DFT results

Formula  Symmetry  Functional  Formation energy [eV/atom]  measured
tetragonal BaAu2GaGe  P4/nmm, tetragonal  r2SCAN  -0.58  -
orthorhombic Cs2HfTe3  Cmcm, orthorhombic  r2SCAN  -1.25  -
K2CdPdF6  Fm-3m  r2SCAN  -2.38  -
hexagonal YPtSn  P-62m, hexagonal  r2SCAN  -1.18  -
monoclinic Tl2NpBr2Cl4  C2/m, monoclinic  r2SCAN+rVV10  -1.66  -
orthorhombic CaAgGe2  Pnma, orthorhombic  r2SCAN  -0.39  -
1T-tantalum disulphide  -  RPA@r2SCAN  -1.21  TaS2 (phase not stated): formation enthalpy -354 kJ/mol (298.15 K)
monoclinic Ir4Ge3  P21/m, monoclinic  r2SCAN  -0.24  -
tetragonal potassium tetracyanothallate(III) (KTl(CN)4)  I41/a, tetragonal  r2SCAN  0.34  -
tetragonal Ba3ZnON2  P4/mmm, tetragonal  r2SCAN  -1.17  -
orthorhombic CsAu2AsSe4  I222, orthorhombic  r2SCAN+rVV10  -0.37  -
Zr9Mo4B  P63/mmc  r2SCAN  -0.13  -
tetragonal Zr2WAl  P4/mmm, tetragonal  PET-MAD-S 1.6 (machine-learned potential)  -0.17  -
monoclinic Ca6AsP2I3  C2/m, monoclinic  r2SCAN+rVV10  -1.65  -
Ti3Sn8TaO16  C222  r2SCAN+U  -2.22  -
monoclinic HfCrSb4  Cm, monoclinic  r2SCAN  -0.16  -